Computed values

With PBEsol, we obtain for InAlS<sub>3</sub> in Cm a unit-cell volume (20 atoms) of 413.1 Å³.